At the DFT (PBEsol) level, SnPbSeTe [P21/m] shows a cell volume (16 atoms) of 474.5 Å³ and a volume per atom of 29.66 Å³.
At the DFT-LDA level, AlGa2PAs2 [I-4m2] shows a unit cell volume (Z = 2) of 256.6 Å³.